First-principles data

r²SCAN+rVV10 gives Cu2Ga4Te7 [C2] a volume of 28 Å³ per atom. PBEsol gives NbTiB [#156] a volume of 14 Å³ per atom.